Simulation summary

Task: estimate the DFT (LDA) result for YNi2Pt3 in Cmmm.
Answer: total moment μ_tot 0.00 μB per formula unit